La4AsTeSe2 in P2/m, No. 10; r2SCAN+rVV10; unscreened plasma energy of the conduction electrons 3.55 eV; lowest of the three principal unscreened plasma energies 3.08 eV; lowest plasmon energy 1.71 eV; width of the transparency window above the plasmon 0.00 eV; absorptance averaged over the solar spectrum in the opaque limit 55 %; T_vis of a 10 nm film 71 %
PdRhZr2 in Amm2, No. 38; r2SCAN; unscreened plasma energy of the conduction electrons 4.12 eV; lowest of the three principal unscreened plasma energies 3.63 eV; lowest plasmon energy 12.15 eV; plasmonic figure of merit −ε′/ε″ at 633 nm 0.07; absorptance averaged over the solar spectrum in the opaque limit 43 %; T_vis of a 10 nm film 25 %
Zn4Rh2Y in P42/mnm, No. 136; r2SCAN; unscreened plasma energy of the conduction electrons 5.12 eV; lowest of the three principal unscreened plasma energies 4.54 eV; lowest plasmon energy 5.89 eV; plasmonic figure of merit −ε′/ε″ at 633 nm 0.32; absorptance averaged over the solar spectrum in the opaque limit 36 %; T_vis of a 10 nm film 23 %
CuRuY in Cmcm, No. 63; r2SCAN; unscreened plasma energy of the conduction electrons 4.38 eV; lowest of the three principal unscreened plasma energies 3.70 eV; lowest plasmon energy 12.53 eV; plasmonic figure of merit −ε′/ε″ at 633 nm 0.22; absorptance averaged over the solar spectrum in the opaque limit 39 %; T_vis of a 10 nm film 24 %
WHf2B6 in P6/mmm, No. 191; r2SCAN; unscreened plasma energy of the conduction electrons 6.47 eV; lowest of the three principal unscreened plasma energies 6.41 eV; lowest plasmon energy 22.72 eV; plasmonic figure of merit −ε′/ε″ at 633 nm 0.43; absorptance averaged over the solar spectrum in the opaque limit 36 %; T_vis of a 10 nm film 34 %
GaPt5Ti in P4/mmm, No. 123; r2SCAN; unscreened plasma energy of the conduction electrons 4.09 eV; lowest of the three principal unscreened plasma energies 3.07 eV; lowest plasmon energy 22.89 eV; absorptance averaged over the solar spectrum in the opaque limit 40 %; T_vis of a 10 nm film 8 %; spectral width of the indefinite-permittivity range 0.03 eV
ZnTi4GeC2 in P-6m2, No. 187; r2SCAN; unscreened plasma energy of the conduction electrons 3.50 eV; lowest of the three principal unscreened plasma energies 1.59 eV; lowest plasmon energy 17.02 eV; plasmonic figure of merit −ε′/ε″ at 633 nm 0.12; absorptance averaged over the solar spectrum in the opaque limit 45 %; T_vis of a 10 nm film 30 %
AlGa3Ti2 in Cmmm, No. 65; r2SCAN; unscreened plasma energy of the conduction electrons 3.80 eV; lowest of the three principal unscreened plasma energies 3.17 eV; lowest plasmon energy 15.91 eV; absorptance averaged over the solar spectrum in the opaque limit 45 %; T_vis of a 10 nm film 19 %; spectral width of the indefinite-permittivity range 0.00 eV
InCuPtPd in Pmmm, No. 47; r2SCAN; unscreened plasma energy of the conduction electrons 5.18 eV; lowest of the three principal unscreened plasma energies 4.26 eV; plasmonic figure of merit −ε′/ε″ at 633 nm 0.37; absorptance averaged over the solar spectrum in the opaque limit 35 %; T_vis of a 10 nm film 26 %; spectral width of the indefinite-permittivity range 0.00 eV
Ru6Zr5Y in Cmmm, No. 65; r2SCAN; unscreened plasma energy of the conduction electrons 4.74 eV; lowest of the three principal unscreened plasma energies 4.67 eV; lowest plasmon energy 11.63 eV; absorptance averaged over the solar spectrum in the opaque limit 45 %; T_vis of a 10 nm film 24 %; spectral width of the indefinite-permittivity range 0.00 eV
Ga6Mg22Sr in Fm-3m, No. 225; r2SCAN; unscreened plasma energy of the conduction electrons 3.63 eV; lowest plasmon energy 11.67 eV; plasmonic figure of merit −ε′/ε″ at 633 nm 0.66; absorptance averaged over the solar spectrum in the opaque limit 26 %; T_vis of a 10 nm film 16 %; average interband contribution to Im(ε) in the 800–2500 nm range 52
Zn6Mg6Ca in Immm, No. 71; r2SCAN; unscreened plasma energy of the conduction electrons 5.73 eV; lowest of the three principal unscreened plasma energies 5.49 eV; lowest plasmon energy 11.62 eV; plasmonic figure of merit −ε′/ε″ at 633 nm 1.2; absorptance averaged over the solar spectrum in the opaque limit 20 %; T_vis of a 10 nm film 18 %